PET-OMAD-S (machine-learned potential) run on BaCaC4N4S4 (C2) finished: volume of the conventional unit cell = 533.9 Å³, number of formula units Z = 2
r2SCAN+U run on Ba2MnO3 (C2/c) finished: unit cell volume = 855.8 Å³, number of formula units Z = 8, volume per atom = 17.83 Å³
r2SCAN meta-GGA run on Ir2BeGa (Fm-3m) finished: volume of the unit cell (Z = 4) = 198.7 Å³
DFT (PBE) run on GeTa2C2Sn (P3m1) finished: volume of the conventional unit cell = 104.5 Å³, number of atoms in the cell = 6
HSE06 hybrid DFT run on Ba2V3(BF4)F18 (R3) finished: volume of the conventional unit cell (hexagonal axes) = 2552 Å³, number of atoms in the cell = 84
r2SCAN meta-GGA run on popovite (Cu5O2(AsO4)2) finished: unit-cell volume (Z = 1) = 195.8 Å³
r2SCAN+rVV10 run on thallic chloride (TlCl3) (R-3c) finished: volume of the unit cell (hexagonal axes) = 616.6 Å³, number of formula units Z = 6, volume per atom = 25.69 Å³
DFT (PBEsol) run on Ba3SrCa4Sb4 (Amm2) finished: volume of the conventional unit cell = 850.6 Å³, number of formula units Z = 2
r2SCAN+D3(BJ) run on Be3Se2S (C2/m) finished: unit cell volume = 418.4 Å³, number of formula units Z = 4, volume per atom = 17.43 Å³
SevenNet-l3i5 (machine-learned potential) run on Ni3Al4 (C2/m) finished: cell volume V = 197.0 Å³, number of atoms in the cell = 14, volume per atom = 14.07 Å³
TM run on SrMg6In2 (P4/mmm) finished: cell volume (Z = 1) = 225.5 Å³, volume per atom = 25.06 Å³
r2SCAN meta-GGA run on LiPdGaF6 (P-31c) finished: volume of the unit cell (Z = 2) = 204.3 Å³, volume per atom = 11.35 Å³
r2SCAN meta-GGA run on TiAlGe (I4_1/amd) finished: unit cell volume (Z = 8) = 383.5 Å³
mBEEF run on TaNiCuAl (F-43m) finished: volume of the unit cell (Z = 4) = 211.0 Å³, volume per atom = 13.19 Å³
PET-OMat-S (machine-learned potential) run on Ni2Cu2Zn (R-3m) finished: unit cell volume (hexagonal axes) = 176.2 Å³, number of atoms in the cell = 15, volume per atom = 11.75 Å³
DFT (PBEsol) run on KTaB2O6 (Cmc2_1) finished: unit cell volume = 611.2 Å³, number of atoms in the cell = 40, volume per atom = 15.28 Å³